{"compound": "FeBON", "space_group": "P4/nmm", "method": "r2SCAN meta-GGA", "largest sphere-integrated spin magnetisation [μB]": 1.96}
{"compound": "NiPd6Al", "space_group": "Cmmm, No. 65", "method": "r2SCAN meta-GGA", "largest sphere-integrated spin magnetisation [μB]": 1.20}